First-principles data

crystal & symmetry & case & theory & remark & result \\
\hline
TlIBr4 & C2/c & - & r2SCAN+rVV10 & - & principal component of the electric field gradient at the thallium site -2.91 ×10²¹ V/m²; asymmetry parameter of the electric field gradient at Tl 0.43; principal component of the electric field gradient at the iodine site 169 ×10²¹ V/m²; asymmetry parameter of the electric field gradient at I 0.00; absolute value of the nuclear quadrupole coupling constant of iodine 2811 MHz; I NQR frequency ν$_{NQR}$ (highest line) 843 MHz \\
tetragonal OsPt$_{4}$Ni$_{3}$ & I4/mmm & - & r2SCAN meta-GGA & - & enthalpy of formation 0.01 eV/atom \\
orthorhombic MgPd$_{2}$PtO$_{6}$ & Cmmm & N incorporated on the O sublattice, lattice site 8p, (x, y, z) = (0.21, 0.37, 0) & r2SCAN with HSE06 band edges & - & zero-phonon line for electron capture in charge state 0 0.26 eV; Franck-Condon shift d$_{FC}$ for capture of an electron by a center of charge 0 0.30 eV; ⟨ħω⟩ (e⁻ capture, initial q = 0) 41 meV; S (Huang–Rhys, lower bound) for e⁻ capture at q = 0 7.3; classical nonradiative multiphonon (NMP) barrier for electron capture in charge state 0 0.00 eV \\
monoclinic Cu$_{6}$AuZn$_{2}$ & C2/m & - & r2SCAN meta-GGA & - & mean Bader atomic volume of copper 11.9 Å3; mean Bader atomic volume of gold 18.7 Å3; mean Bader atomic volume of zinc 11.6 Å3 \\
K3PSe3S & Cm & - & PBEsol0 & - & computed lowest direct band-gap energy E$_{dir}$ 4.066 eV \\
RbSrBO3 & P63/mmc & - & r2SCAN meta-GGA & - & principal component of the electric field gradient at the oxygen site -6.94 ×10²¹ V/m²; asymmetry parameter of the electric field gradient at O 0.54; absolute value of the nuclear quadrupole coupling constant of oxygen 4.29 MHz; O NQR frequency ν$_{NQR}$ (highest line) 1.22 MHz \\
La2TiIr3Ge4 & P-4m2 & - & r2SCAN meta-GGA & - & reflectivity at 450 nm 45 %; reflectivity at 550 nm 47 %; reflectivity at 633 nm 48 %; reflectivity at 650 nm 49 % \\
orthorhombic Ga$_{2}$O$_{3}$ & Cmc2$_{1}$ & - & r2SCAN meta-GGA & - & shortest Ga–O bond length 1.77 Å \\
MgTi4(PO4)6 & R-3 & electrons & r2SCAN + SOC & The electrons are so heavy that they may hop rather than move in bands, which the calculation assumes & S (600 K, doping 1e+18 cm⁻³) -814 uV/K; S (600 K, doping 1e+19 cm⁻³) -615 uV/K; S (600 K, doping 1e+20 cm⁻³) -417 uV/K; S (600 K, doping 1e+21 cm⁻³) -218 uV/K \\
trigonal Sr$_{3}$Te$_{2}$Se & P$\bar{3}$m1 & - & r2SCAN+rVV10 & - & Sr RMS displacement per axis at 298 K 0.104 Å; Te RMS displacement per axis at 298 K 0.101 Å; Se RMS displacement per axis at 298 K 0.101 Å \\
orthorhombic Tb$_{2}$Al & Pnma & - & isotropic Eliashberg theory in r2SCAN & - & T$_{c}$ (isotropic Migdal–Eliashberg) 1.3 K \\
orthorhombic Ag$_{2}$HgSiS$_{4}$ & Pmn2$_{1}$ & Hg-on-Ag antisite defect & HSE06 hybrid DFT & - & trap level E$_{t}$ − E$_{v}$ (+/0) 1.64 eV; trap depth E$_{c}$ − E$_{t}$ (+/0) 0.02 eV \\
orthorhombic Cs$_{2}$PdO$_{2}$ & Cmc2$_{1}$ & - & r2SCAN meta-GGA & - & calculated density 6.449 g/cm³; mean nearest-neighbour distance 2.441 Å; unit-cell edge length a 3.334 Å; lattice parameter b 11.46 Å; c-axis length 10.90 Å; average first-shell bond length around the Cs site 2.975 Å \\
Ni₂AuTe₆ & P3̄1m & - & DFT (PBEsol) & - & cell volume per atom 23.2 Å^3/atom \\
hexagonal LaNiSb & P6$_{3}$/mmc & - & r2SCAN meta-GGA & - & cell volume per atom 23.8 Å^3/atom \\
rhombohedral YPdAu$_{4}$ & R3m & - & HISS & - & computed band gap 0.00 eV \\